Formula & Space group & Functional & Remark & Total spin moment [μB/formula unit] \\
\hline
NpCu$_4$Al$_8$ & I4/mmm, No. 139 & LDA & other calculations of this phase find no net moment & 4.33 \\
CrSbS$_2$ & C2/m, No. 12 & r²SCAN & - & 0.00 \\
Cr$_3$GeN & P$\bar{4}$2$_1$m, No. 113 & GGA-PBEsol & the magnetic order is undecided & 0.48 \\
HfCo2Cu & P4/mmm & LDA & - & 0.53 \\
LaPd$_2$Si$_2$ & C2/c, No. 15 & r²SCAN & - & 0.00 \\
NpFeMgO₆ & P3̄1c, trigonal & r2SCAN+U & - & 0.00 \\
CsPrBi$_2$ & R$\bar{3}$m, No. 166 & GGA-PBE & 4f moments left out & 0.00 \\
V$_3$MoS$_5$Se$_3$ & P3m1, No. 156 & MS-PBEl & another spin order may be lower & 2.91 \\